Q: What does r2SCAN+rVV10 give for Y2AuTe (Cmcm)?
A: The formation energy per atom is -1.3 eV atom⁻¹.

Task: estimate the DFT (r2SCAN) result for tetragonal GeRu₂O₆ (P-42₁m, #113).
Answer: formation energy per atom -1.4 eV atom⁻¹

Q: What does RPA@r2SCAN give for beta-CuCNS (R3m, #160)?
A: The formation energy per atom is 0.1 eV atom⁻¹.

Q: What does DFT (r2SCAN) give for tetragonal Hf₃CoRh₂ (P4/mmm, #123)?
A: The formation energy per atom is -0.7 eV atom⁻¹.

Q: What does DFT (r2SCAN) give for orthorhombic CaU₃P₄ (Cmmm, #65)?
A: The formation energy per atom is -1.4 eV atom⁻¹.

When CuS (P63/mmc) is measured, the formation enthalpy is -53.1 kJ/mol (covellite, 298.15 K).
Q: What does MS2 give for covellite CuS (P63/mmc)?
A: The formation energy per atom is -0.1 eV atom⁻¹.

Task: estimate the r2SCAN+rVV10 result for trigonal SrBi₂O₆ (P-31m, #162).
Answer: formation energy per atom -1.5 eV atom⁻¹

Q: What does r2SCAN+rVV10 give for hexagonal CaPb₂P₂ (P6₃/mmc, #194)?
A: The formation energy per atom is -0.6 eV atom⁻¹.

Q: What does DFT (r2SCAN) give for trigonal lithium hexafluorogermanate (P321, #150)?
A: The formation energy per atom is -3.0 eV atom⁻¹.

In experiments on Mn3O4 (I41/amd), the formation enthalpy is -1387 kJ/mol (298 K).
Task: estimate the PBE0 result for hausmannite (manganese(II,III) oxide).
Answer: formation energy per atom -2.0 eV atom⁻¹

Task: estimate the r2SCAN+rVV10 result for orthorhombic NbVO₅ (Pnma, #62).
Answer: formation energy per atom -2.7 eV atom⁻¹

Q: What does PET-OMAD-S (machine-learned potential) give for orthorhombic Ag₃RhPt₅ (Fmm2, #42)?
A: The formation energy per atom is 0.1 eV atom⁻¹.

Q: What does DFT (r2SCAN) give for ZnBe3Te4 (P-43m)?
A: The formation energy per atom is -0.5 eV atom⁻¹.

Q: What does r2SCAN+rVV10 give for FrNdZnPo3 (Cmcm)?
A: The formation energy per atom is -1.0 eV atom⁻¹.

Q: What does r2SCAN+rVV10 give for orthorhombic Rb₂LiSb (Cmcm, #63)?
A: The formation energy per atom is -0.6 eV atom⁻¹.

Task: estimate the DFT (r2SCAN) result for orthorhombic MgRh₈Sn₂ (Immm, #71).
Answer: formation energy per atom -0.2 eV atom⁻¹

Task: estimate the DFT (r2SCAN) result for tetragonal Ba₈Ag (I4/mmm, #139).
Answer: formation energy per atom 0.0 eV atom⁻¹

Task: estimate the DFT-LDA result for orthorhombic CrIr₅ (Cmmm, #65) (remark: doubtful: it includes the strain energy of another functional's geometry).
Answer: formation energy per atom -0.1 eV atom⁻¹

Task: estimate the SevenNet-l3i5 (machine-learned potential) result for NaBe4P3 (R-3m).
Answer: formation energy per atom -0.4 eV atom⁻¹

Task: estimate the DFT (r2SCAN) result for cubic Mn₄P₆ON₁₂ (I-43m, #217).
Answer: formation energy per atom -0.8 eV atom⁻¹

Task: estimate the PET-MAD-S 1.6 (machine-learned potential) result for In3GaSb3As (Pm).
Answer: formation energy per atom -0.2 eV atom⁻¹

Q: What does revTPSS give for CaZnOS (P63mc)?
A: The formation energy per atom is -1.9 eV atom⁻¹.

Q: What does DFT (PBEsol) give for trigonal Co₃PtNi₂ (P3m1, #156)?
A: The formation energy per atom is 0.0 eV atom⁻¹.

Q: What does r2SCAN+rVV10 give for tetragonal Tl₂ZnSnSe₄ (I-42m, #121)?
A: The formation energy per atom is -0.6 eV atom⁻¹.